| Crystal | Symmetry | System | Method | Workfunction [eV] |
|---|---|---|---|---|
| LiRuZnSb | F-43m | (110) surface | r2SCAN+rVV10 | 4.35 |